First-principles data

Ga4PtIrSr2 (#38) by hybrid DFT (HSE06) (remark: doubtful: it includes the strain energy of another functional's geometry) => E_f -0.72 eV per atom
GaGeO2N (#12), temperature: 300, bands: hse06, carriers: electrons, doping: 19 by phonons at Γ and the response to a field (r²SCAN) => zero-frequency dielectric constant ε(0) given to AMSET 11.1, effective polar optical phonon energy 78 meV
InCuSiS4 (#82), Sn(In) defect, under the most favorable growth conditions for the defect by r²SCAN with HSE06 band edges => defect formation energy with E_F halfway between the VBM and CBM 0.66 eV
ZrMnTlF7 (#63) by r²SCAN+U => maximum integrated spin magnetization within an atomic sphere 4.30 μ_B
indium gallium zinc oxide (#63), N(O) defect, Wyckoff position 8g (0.24, 0.51, 0.25) by r²SCAN with HSE06 band edges => transition level ε(-/0) measured from the VBM 1.37 eV, transition level ε(-/0) measured down from the CBM 1.37 eV
AuCuCa2 (#38) by DFT (r2SCAN) => reflectance at a wavelength of 450 nm 52 %, reflectance at a wavelength of 550 nm 57 %, reflectance at a wavelength of 633 nm 54 %, reflectance at a wavelength of 650 nm 55 %
NbN(100)–1L-Sb2Te3 interface by r²SCAN+rVV10 with HSE06 band edges (remark: this method failed a lab check: a barrier's change between two contacts, against spectra) => n-type SBH -0.432 eV, p-type SBH 1.166 eV
GaSc2YN4 (#6) by DFT (r2SCAN) => volume per atom 13.9 Å3/atom
Nb4C3N (#123) by hybrid DFT (HSE06) => average DOS within approximately ±0.2 eV of the Fermi level 0.328 states/eV per atom
ordered VI0.5Br2.5 (#1) by r²SCAN+U+rVV10 => EFG V_zz (I) -31.3 ×10²¹ V/m², asymmetry parameter η of the I EFG tensor 0.57, magnitude of the I quadrupole coupling constant 520 MHz, highest I NQR frequency 148 MHz
Hf2YN3 (#71) by DFT (r2SCAN) => Re(ε) at 633 nm -9.1, imaginary dielectric function ε_2(633 nm) 1.2
LiBa2Ge3 (Fddd) by DFT (r2SCAN) => average Li Bader charge 0.84 e, average Ba Bader charge 1.21 e, average Ge Bader charge -1.09 e
NiPt3Sn (Pnma) by DFT (r2SCAN) => average QTAIM atomic volume of Ni 10.4 Å3, average QTAIM atomic volume of Pt 17.6 Å3, average QTAIM atomic volume of Sn 13.7 Å3
Ba3SiS5 (#140), electrons by r²SCAN+SOC => S at carrier concentration 1e+18 cm⁻³ and T = 900 K -695 uV/K, S at carrier concentration 1e+19 cm⁻³ and T = 900 K -497 uV/K, S at carrier concentration 1e+20 cm⁻³ and T = 900 K -303 uV/K, S at carrier concentration 1e+21 cm⁻³ and T = 900 K -124 uV/K
Th2N2Se (#164) by DFT (r2SCAN) => highest infrared-active longitudinal optical mode frequency 610 1/cm
In4BaSb2(0 1 0) (#12), film 12.7 angstroms in thickness by HISS => average DOS within approximately ±0.2 eV of the Fermi level 0.291 states/eV per atom
InBi3O6 (#148), holes by r²SCAN+SOC => maximum PF/τ at 300 K 12 ×10¹⁰ W/(m K² s), maximum PF/τ at 600 K 14 ×10¹⁰ W/(m K² s), maximum PF/τ at 900 K 15 ×10¹⁰ W/(m K² s)
AgCa2F6 (#136) by r²SCAN shifted to the HSE06 gap => calculated E_onset − E_g 0.00 eV, direct absorption edge (α = 10 μm⁻¹) 3.28 eV, α at 589 nm (direct transitions only) 0.00 per μm, ideal PCE at 0.5 μm absorber thickness (direct transitions only) 2.5 %
Al3Au4Sc2 (#64) by DFT (r2SCAN) => optical absorption per unit volume of a small spherical particle in water between 400 and 700 nm 18 μm²/μm³, optical absorption per unit volume of a small spherical particle in water between 700 and 1350 nm 5.1 μm²/μm³
LaInTeO6 (P312) by DFT (r2SCAN) => effective mass of electrons 0.54 m_e
tetragonal Pb2ZrTiO6(100) [perovskite (110)]/orthorhombic InBr(110) by r²SCAN+rVV10 with HSE06 band edges => barrier height for holes going from the film to the substrate -2.43 eV
URb2Br6 (#225) by r²SCAN+U => E_VBM − E_VBM(opposite spin) 0.90 eV, energy separation between the spin-up and spin-down conduction band minima 1.01 eV
W4Zn3CdO16 (#3), +2% (100) biaxial strain by PET-MAD-S 1.6 (machine-learned potential) => volume per atom 11.6 Å3/atom
GaAgPd6 (#123) by DFT (r2SCAN) => Re(ε) at 633 nm -9.3, imaginary dielectric function ε_2(633 nm) 18
BaCuGaGe2 (I-4m2) by DFT (r2SCAN) => bare plasma frequency ω_pl 3.00 eV, v_F,rms 6.28 ×10⁵ m/s, ρλ 36.8 ×10⁻¹⁶ Ω m², ω_p,min 2.64 eV, largest principal value of ω_p 3.17 eV, resistivity–mean free path product along the best axis 34.0 ×10⁻¹⁶ Ω m²
Al2Ru3Ti (#164) by revTPSS => volume per atom 13.6 Å3/atom
BiAuCa2 (#123) by r²SCAN+rVV10 => gold 5d occupation number per atom 9.8, band center ε_5d − E_F of occupied Au states -4.63 eV, bismuth 6s occupation number per atom 1.9, band center ε_6s − E_F of occupied Bi states -11.05 eV, bismuth 6p occupation number per atom 4.3, band center ε_6p − E_F of occupied Bi states -2.52 eV
YScO3 (Pnma) by an optimally tuned hybrid with spin-orbit coupling => calculated electronic band gap 7.10 eV [expt.: YScO3 (phase not stated): band gap = 5.8 eV (film, co-sputtered on Ge)]
NiSrOS (#129) by DFT (r2SCAN) => effective mass of electrons 1.60 m_e
C11H12Cl2 (P-1) by r²SCAN+rVV10 => first-order pressure coefficient of the electronic gap -27.7 meV/GPa, calculated volume deformation potential of the band gap a_V 0.25 eV, calculated slope of the minimum direct gap vs. ln(V/V_0) 0.42 eV, inverse volume compressibility 9.1 GPa
ZrRuSi2 (Cmcm) by DFT (r2SCAN) => bulk modulus B 187 GPa
RhV7 (#139) by DFT (r2SCAN) => E_f -0.21 eV per atom